Calculated properties

Compound, Space group, Method, Result
La2AuInSe5, Cmc21, r²SCAN+rVV10, "hole effective mass along the a axis 0.76 m_e; effective mass of holes in the b direction 0.78 m_e; c-axis hole mass mh,c 1.6 m_e"
TlDyS2, R-3m, r²SCAN+rVV10, "mh (∥ ab) 0.60 m_e; c-axis hole mass mh,c 0.20 m_e"
MgMnCm2O6, P21/c, r²SCAN+U, effective mass of holes at 8° to the ab-plane normal 9.0 m_e; mh at 8° to [100] 26 m_e
magnesia (MgO), R-3m, r2SCAN, "mh (∥ ab) 6.5 m_e; c-axis hole mass mh,c 1.1 m_e"
ordered Sr2FeW0.2Mo0.8O6, P-1, r²SCAN+U, effective mass of holes in the b direction 1.5 m_e
KLaSiS4, P21/m, r²SCAN+rVV10, effective mass of holes in the b direction 0.29 m_e; mh at 3° to [100] 12 m_e
zinc dibromide (ZnBr2), I41/acd, r²SCAN+rVV10, "mh (∥ ab) 3.5 m_e; c-axis hole mass mh,c 2.4 m_e"
Li2MnP4O12, Pnma, r²SCAN+U, "effective mass of holes in the b direction 38 m_e; c-axis hole mass mh,c 42 m_e"
RbCeNbO5, C2/c, r2SCAN, "c-axis hole mass mh,c 0.58 m_e; effective mass of holes in the b direction 25 m_e"
NaAgFeCl4, I212121, r²SCAN+U, "c-axis hole mass mh,c 2.9 m_e; effective mass of holes in the b direction 5.5 m_e; hole effective mass along the a axis 9.2 m_e"
K2LiNp2S6, C2/m, r²SCAN+rVV10, effective mass of holes in the b direction 1.6 m_e; mh at 2° to [100] 4.7 m_e; effective mass of holes at 2° to the ab-plane normal 19 m_e
BiMnPa2O8, I-4, r2SCAN, "mh (∥ ab) 1.2 m_e; c-axis hole mass mh,c 3.8 m_e"
K2C5O9N8, P-1, r2SCAN, effective mass of holes in the b direction 6.2 m_e
K2La2SnS6, C2/m, r²SCAN+rVV10, hole effective mass mh* at 7° from the (100) normal 1.9 m_e; effective mass of holes in the b direction 1.9 m_e; hole effective mass at 7° from the c axis 6.8 m_e
Mn2Cr3O12, P21/c, r²SCAN+U, effective hole mass 8° away from the [10−1] direction 14 m_e
Rb2CeSnSe4, P2/m, r²SCAN+rVV10, mh at 4° to [100] 0.53 m_e; effective mass of holes in the b direction 2.5 m_e; effective mass of holes at 4° to the ab-plane normal 7.2 m_e